Simulation summary

r2SCAN meta-GGA gives MoBO₄ (I4̄, No. 82) a unit cell volume of 169.5 Å³ and a number of atoms in the cell of 12.